Simulation summary

r²SCAN gives SrIr3Sn2 (P6/mmm) a ΔE_hull of 89 meV per atom, a crystal binding energy relative to isolated atoms of 5.30 eV atom⁻¹, an electronic DOS g(EF) of 0.40 per eV per atom, a bare Sommerfeld coefficient of 5.58 mJ/(mol K²), a mass density of 12.27 g/cm³ and an energy of formation including the spin-orbit interaction of -0.324 eV atom⁻¹.
r2SCAN+rVV10 gives LaZrTe3 (C2/m) a ΔE_hull of 64 meV per atom, a crystal binding energy relative to isolated atoms of 4.96 eV atom⁻¹, an electronic DOS g(EF) of 0.26 per eV per atom, a bare Sommerfeld coefficient of 3.05 mJ/(mol K²), a mass density of 6.54 g/cm³ and an energy of formation including the spin-orbit interaction of -1.411 eV atom⁻¹.
r²SCAN predicts that CoAu4Zn5 (P4/mmm) has a ΔE_hull of 32 meV per atom, a crystal binding energy relative to isolated atoms of 2.74 eV atom⁻¹, an electronic DOS g(EF) of 0.21 per eV per atom, a bare Sommerfeld coefficient of 5.0 mJ/(mol K²), a mass density of 13.05 g/cm³ and an energy of formation including the spin-orbit interaction of -0.173 eV atom⁻¹.
r²SCAN predicts that Ca2Zn4InGa3 (P-4m2) has a ΔE_hull of 31 meV per atom, a crystal binding energy relative to isolated atoms of 2.47 eV atom⁻¹, an electronic DOS g(EF) of 0.33 per eV per atom, a bare Sommerfeld coefficient of 7.7 mJ/(mol K²) and a mass density of 5.62 g/cm³.
r²SCAN predicts that CsCl-type YbZn has a ΔE_hull of 0.0 meV per atom, a crystal binding energy relative to isolated atoms of 2.11 eV atom⁻¹, an electronic DOS g(EF) of 0.87 per eV per atom, a bare Sommerfeld coefficient of 4.10 mJ/(mol K²), a mass density of 8.89 g/cm³ and an energy of formation including the spin-orbit interaction of -0.384 eV atom⁻¹.
r²SCAN gives LaPdAg (P-62m) a ΔE_hull of 13 meV per atom, a crystal binding energy relative to isolated atoms of 4.26 eV atom⁻¹, an electronic DOS g(EF) of 0.53 per eV per atom, a bare Sommerfeld coefficient of 3.72 mJ/(mol K²) and a mass density of 8.56 g/cm³.
r²SCAN gives Ti3MnC2As2 (P3m1) a ΔE_hull of 93 meV per atom, a crystal binding energy relative to isolated atoms of 5.57 eV atom⁻¹, an electronic DOS g(EF) of 0.47 per eV per atom, a bare Sommerfeld coefficient of 8.88 mJ/(mol K²) and a mass density of 6.05 g/cm³.
r²SCAN gives Sr2InSn6 (Immm) a ΔE_hull of 100 meV per atom, a crystal binding energy relative to isolated atoms of 3.15 eV atom⁻¹, an electronic DOS g(EF) of 0.38 per eV per atom, a bare Sommerfeld coefficient of 8.10 mJ/(mol K²), a mass density of 5.88 g/cm³ and an energy of formation including the spin-orbit interaction of -0.312 eV atom⁻¹.
r²SCAN predicts that Sr3GaIrO7 (Cm) has a ΔE_hull of 55 meV per atom, a crystal binding energy relative to isolated atoms of 5.20 eV atom⁻¹, an electronic DOS g(EF) of 0.28 per eV per atom, a bare Sommerfeld coefficient of 7.9 mJ/(mol K²), a mass density of 6.69 g/cm³ and an energy of formation including the spin-orbit interaction of -2.281 eV atom⁻¹.
r²SCAN gives Lu7Te (Cmcm) a ΔE_hull of 14 meV per atom, a crystal binding energy relative to isolated atoms of 4.40 eV atom⁻¹, an electronic DOS g(EF) of 0.99 per eV per atom, a bare Sommerfeld coefficient of 18.72 mJ/(mol K²), a mass density of 9.99 g/cm³ and an energy of formation including the spin-orbit interaction of -0.327 eV atom⁻¹.
r²SCAN predicts that Mg5Au6In (Immm) has a ΔE_hull of 6 meV per atom, a crystal binding energy relative to isolated atoms of 3.17 eV atom⁻¹, an electronic DOS g(EF) of 0.25 per eV per atom, a bare Sommerfeld coefficient of 7.1 mJ/(mol K²), a mass density of 10.98 g/cm³ and an energy of formation including the spin-orbit interaction of -0.556 eV atom⁻¹.
r²SCAN gives MgAg (Pnma) a ΔE_hull of 42 meV per atom, a crystal binding energy relative to isolated atoms of 2.46 eV atom⁻¹, an electronic DOS g(EF) of 0.31 per eV per atom, a bare Sommerfeld coefficient of 1.44 mJ/(mol K²) and a mass density of 6.04 g/cm³. Measurements on MgAg (beta', Pm-3m) find a density of 6.05 g/cm³ (single crystal, 250 K).